Computed values

formula & space group & functional & result \\
\hline
PtSbSe & Pmn2_1, no. 31 & PET-OMat-S (machine-learned potential) & volume of the unit cell 138.3 Å³; number of atoms in the cell 6; volume per atom 23.05 Å³ \\
CrVO4 (chromium vanadium oxide) & Cmmm, no. 65 & r2SCAN+U & volume of the unit cell (Z = 2) 116.0 Å³ \\